First-principles data

PET-OMat-S (machine-learned potential) run on Cd1 Mg1 Te2 (R3m) finished: unit cell volume (hexagonal axes) = 850.9 Å³, number of formula units Z = 6